First-principles data

1. antifluorite magnesium germanide, Bi_Mg, 1 of 32 replaced: r2SCAN+D3(BJ) (remark: doubtful: it includes the strain energy of another functional's geometry) substitution energy E_sub 2.27 eV
2. Co2MgP2 (I4/mmm, no. 139), Pd_Co, 1 of 10 replaced: HSE06 substitution energy E_sub 0.28 eV
3. Ir7La3Pd2 (C2/m, no. 12), Ag_Ir (6-fold site), 1 of 21 replaced: r2SCAN+D3(BJ)+SOC (remark: doubtful: it includes the strain energy of another functional's geometry) substitution energy E_sub 0.78 eV
4. Al7As5P2 (Imm2, no. 44), Sb_As (site 3 of 3), 1 of 10 replaced: SevenNet-0+D3(BJ) (machine-learned potential) substitution energy E_sub 0.82 eV